DFT results

r2SCAN+U shifted to the HSE06 gap run on NaCaCeF6 in No. 143 finished: refractive index n (λ → ∞) = 1.49, high-frequency dielectric constant = 2.22, refractive index at 589 nm = 1.50, long-wavelength Δn = 0.010, birefringence at 589 nm = 0.011, Abbe number Vd = 110
HSE06 run on Cs2Pb3 in No. 15 finished: theoretical min. direct gap = 0.30 eV, theoretical band gap including spin-orbit coupling = 0.18 eV, theoretical direct band gap with SOC = 0.26 eV
r2SCAN+rVV10 with HSE06 band edges run on tellurantimony (antimony telluride), interstitial Mo finished: ε(+2/0) − Ev = 0.31 eV, Ec − ε(+2/0) = 0.12 eV
PET-OMat-S+D3(BJ) (machine-learned potential) run on Rb2AgRhCl6 in No. 164 finished: min. optical phonon freq. at Γ (imag. as negative) = 48.18 cm⁻¹
r2SCAN with spin–orbit coupling run on ordered ZnTe0.25Se0.75 in No. 215, valence-band holes finished: peak τ-scaled power factor σS²/τ at 300 K = 6.3 ×10¹⁰ W/(m K² s), peak τ-scaled power factor σS²/τ at 600 K = 21 ×10¹⁰ W/(m K² s), peak τ-scaled power factor σS²/τ at 900 K = 44 ×10¹⁰ W/(m K² s)
r2SCAN shifted to the HSE06 gap run on BaGaF5 in No. 4 finished: refractive index n (λ → ∞) = 1.50, high-frequency dielectric constant = 2.26, refractive index at 589 nm = 1.51, long-wavelength Δn = 0.004, birefringence at 589 nm = 0.005, Abbe number Vd = 100
mBEEF run on Rb2KNaPt2C4 in Cm (remark: doubtful: the cell isn't fully relaxed) finished: CBM effective mass = 0.26 mₑ
r2SCAN+U run on CrF3 in R-3c finished: E_form = -3.0 eV per atom; vs lab value: formation enthalpy -1110 kJ/mol (298 K)
r2SCAN run on monoclinic ZrO2 in P21/c, Mg on Zr's site next to Si on Zr's site (remark: some electrons of Mg_Zr–Si_Zr(-3) may be the host's own) finished: ε(-2/-3) − Ev = 4.21 eV
r2SCAN run on Sr2MgIn2 in No. 12 finished: mean Bader effective charge QB of Sr = 1.31 e, mean Bader effective charge QB of Mg = 1.13 e, mean Bader effective charge QB of In = -1.87 e
PET-MAD-S 1.6 (machine-learned potential) run on PbMgS2 in No. 156, at p = 8 GPa finished: V/N = 24 Å³ per atom
r2SCAN run on spinel magnesium cobaltite finished: E_form = -1.9 eV per atom
r2SCAN run on KHg3F7 in No. 12 finished: E_form = -1.8 eV per atom
r2SCAN run on Ba2SrCdTe4 in Imma, Imma order with 62% unlike pairs finished: V/N = 39 Å³ per atom
r2SCAN run on Rh2Ir7Pt in P-1 finished: Vzz(Rh) = -0.50 ×10²¹ V/m²
HSE06 run on CaPb2Se3 in Immm finished: V/N = 28 Å³ per atom
r2SCAN run on HoB2C2 in No. 127 finished: mean Bader effective charge QB of Ho = 1.80 e, mean Bader effective charge QB of B = 1.73 e, mean Bader effective charge QB of C = -2.63 e
PBEsol run on L12 TiRh3, [110]–[001] shear strain: +1.8% finished: DOS within ~0.2 eV of EF = 0.923 states/eV per atom, Fermi-surface average of vF = 4.038 10⁵ m/s, energy difference ΔE with respect to the unstrained lattice = 2.604 meV atom⁻¹, shearing stress = 3.402 GPa
r2SCAN run on CaMn2PN in No. 63 finished: NN Mn–N separation = 1.87 Å, NN Mn–P separation = 2.42 Å, NN Ca–N separation = 2.58 Å
r2SCAN+rVV10 run on tellurite (tellurium dioxide), (100) surface plane, terminated by Te over O, from the bulk band edges finished: surface electron affinity χ = 2.7 eV
r2SCAN+rVV10 run on Ga5As3Se3 in Pmm2, at 300 K finished: lattice contribution to the thermal conductivity parallel to a = 15 W/(m K), κ_lat (b axis) = 6.4 W/(m K), lattice thermal conductivity along the c axis = 8.6 W/(m K)
r2SCAN run on VRh4Zn2Ga in No. 123 finished: reflectivity at 450 nm = 62 %, reflectivity at 550 nm = 58 %, reflectivity at 633 nm = 56 %, reflectivity at 650 nm = 55 %
r2SCAN+rVV10 run on LaFBr2 in P63/mmc finished: theoretical minimum direct energy gap = 4.092 eV
r2SCAN run on Ca2MnCu3As4 in No. 115 finished: 3d-projected electron count per Mn site in the occupied bands = 5.6, DOS-weighted average of E − EF over occupied Mn 3d states = -3.38 eV, 3d-projected electron count per Cu site in the occupied bands = 9.7, DOS-weighted average of E − EF over occupied Cu 3d states = -3.49 eV, 4s-projected electron count per As site in the occupied bands = 1.8, DOS-weighted average of E − EF over occupied As 4s states = -11.54 eV